Crystal & Symmetry & Functional & Result \\
\hline
Ag2CuPd & I4/mmm & HSE & volume of the unit cell 124.9 Å³; number of formula units Z 2; volume per atom 15.62 Å³ \\
Cu4SrZn8 & I4/mmm & r²SCAN & volume of the unit cell 386.9 Å³; number of atoms in the cell 26; volume per atom 14.88 Å³ \\
Ca3O4Zn & Pm & MACE-MPA-0 (machine-learned potential) & volume of the unit cell (8 atoms) 125.4 Å³ \\
pyrochlore O7Sm2Ti2 & - & r²SCAN & volume of the unit cell (Z = 8) 1071 Å³ \\